## Tl2Sr2CuO6 in #139
r²SCAN results
largest atomic magnetic moment: 0.35 μB
saturation magnetization: 0.00 T
Fermi-level spin polarization magnitude: 0.0 %
energy advantage of parallel spin alignment over the best alternative arrangement: -18 meV per magnetic atom

## YTiSn in #129
PBEsol results
lowest optical phonon frequency at Γ (imaginary shown as negative): 84.18 cm^-1
phonon resistivity ρ_ph perpendicular to c at room temperature: 48.93 uOhm cm
phonon-induced electrical resistivity in the c direction at room temperature: 121.9 uOhm cm
electron-phonon mass enhancement parameter λ: 0.298
300 K electron mean free path: 3.574 nm

## SrNiPt3B in #191
r²SCAN results
largest atomic magnetic moment: 0.76 μB
saturation magnetization: 0.00 T
Fermi-level spin polarization magnitude: 0.0 %
energy advantage of parallel spin alignment over the best alternative arrangement: -2 meV per magnetic atom

## TiHfCP in P3m1
revPBE results
density of states within about 0.2 eV of the Fermi energy: 0.585 states/eV per atom
average band velocity magnitude at E_F: 2.923 10⁵ m/s

## zinc nitride fluoride in #122
HSE06 results
calculated smallest valence-to-conduction band separation at the same k-point: 2.42 eV

## Cd4SeTe3 in #115
PBEsol results
remark: doubtful
unit cell dimension c: 12.73 Å

## ferroelectric sodium nitrite, phosphorus at the oxygen position (P_O), 1 in 16
LDA results
calculated largest energy gap near the Fermi level: 1.233 eV
calculated occupied-unoccupied gap: 0.119 eV
lab value: undoped NaNO2 (Imm2): optical gap = 3.14 eV (293 K)

## BaIn2Te4 in #97
HSE06 results
calculated E_gap: 1.6 eV

## Li2Fe2MoO5 in #12
r2SCAN+U results
formation enthalpy: -1.9 eV atom⁻¹

## NaI in Fm-3m, at 1 GPa
PET-OMAD-S (machine-learned potential) results
aggregate compressional wave velocity V_P: 2.929 km/s
polycrystalline transverse sound velocity: 1.606 km/s
Debye temperature from elastic constants: 169.4 K
lab value: NaI (Fm-3m) at ambient pressure: longitudinal speed of sound = 2.72 km/s (298 K); NaI (NaCl structure, Fm-3m) at ambient pressure: transverse speed of sound = 1.518 km/s (polycrystal, derived from elastic constants and density, VRH average), Debye temperature = 167 K (298 K, from elastic constants)

## LuAgTe2 in #10
r2SCAN+rVV10 results
volume per atom: 30 Å3/atom

## chalcopyrite zinc tin arsenide
PBEsol results
crystal density: 5.525 g/cm³
mean distance to the closest neighbouring atom: 2.495 Å
cell parameter a: 5.846 Å
unit cell dimension c: 11.75 Å
mean bond length between the Sn site and its 4 nearest neighbours: 2.625 Å
lab value: density = 5.53 g/cm³ (298 K, pycnometry), a = 5.851, c = 11.704 Å (chalcopyrite, 298 K)